Calculated properties

| formula | space group | functional | result |
|---|---|---|---|
| V5Mn | Cmmm | r²SCAN | volume of the conventional unit cell 156.6 Å³; number of formula units Z 2 |
| HfTi₄InGaC₃ | R3m, no. 160 | r²SCAN | volume of the conventional unit cell (hexagonal axes, Z = 3) 421.8 Å³; volume per atom 14.06 Å³ |
| Ta2VO6 | P42/mnm | HSEsol | volume of the conventional unit cell 203.6 Å³; number of formula units Z 2 |
| Al₄Ti₃O₁₂ | R3̄, no. 148 | HSE | volume of the conventional unit cell (hexagonal axes, Z = 3) 528.6 Å³ |
| Cs₂Se₃ | Cmc2₁, no. 36 | LDA | volume of the conventional unit cell 663.0 Å³; number of atoms in the cell 20 |
| Fe₃Pd₄ | C2/m, no. 12 | r²SCAN | volume of the conventional unit cell (14 atoms) 195.3 Å³ |
| face-centered cubic Ag | - | RPBE | volume of the conventional unit cell 74.56 Å³; number of atoms in the cell 4 |
| Pb₇ZnTe₈ | Pmmm, no. 47 | GFN1-xTB (tight binding) | volume of the conventional unit cell (Z = 1) 473.5 Å³; volume per atom 29.59 Å³ |